Computed values

Crystal & Space group & Theory & Result \\
\hline
CuMgPd2 & #123 & PET-OMat-S (machine-learned potential) & unit cell volume 58.46 Å³; number of atoms in the cell 4 \\
CdHgMg2Se4 & #121 & PBEsol & unit cell volume (16 atoms) 436.5 Å³ \\
triple perovskite barium cobalt niobate & - & PBEsol & unit cell volume 198.9 Å³; number of formula units Z 1 \\
CoCu & P2/m & MACE-MPA-0 (machine-learned potential) & unit cell volume 68.70 Å³; number of formula units Z 3; volume per atom 11.45 Å³ \\